Calculated properties

- KRbCdSiS<sub>4</sub> (No. 23): DFT-PBEsol unit cell volume 391.2 Å³, number of formula units Z 2